r2SCAN+rVV10 run on C14H24N2NiO15P4 [C2/c] finished: cell volume V (240 atoms) = 2197 Å³
DFT (r2SCAN) run on TlAuCl2 [Cmme] finished: unit-cell volume = 473.3 Å³, number of atoms in the cell = 16, volume per atom = 29.58 Å³
MS0 run on TaSi5CGe5 [P3m1] finished: conventional cell volume = 236.2 Å³, number of atoms in the cell = 12
DFT (PBEsol) run on BeZn [R-3m] finished: conventional cell volume (hexagonal axes) = 196.4 Å³, number of formula units Z = 9, volume per atom = 10.91 Å³
DFT (PBEsol) run on Ti5NbCo4 [P4/mmm] finished: cell volume (10 atoms) = 135.5 Å³
DFT (PBEsol) run on TaAg2Cu [P4/mmm] finished: unit cell volume (4 atoms) = 61.78 Å³
DFT (r2SCAN) run on K2WO4 [C2/m] finished: conventional cell volume = 511.3 Å³, number of formula units Z = 4
Stillinger-Weber (force field) run on HgCdS2 [P3m1] finished: unit cell volume = 99.94 Å³, number of atoms in the cell = 4, volume per atom = 24.98 Å³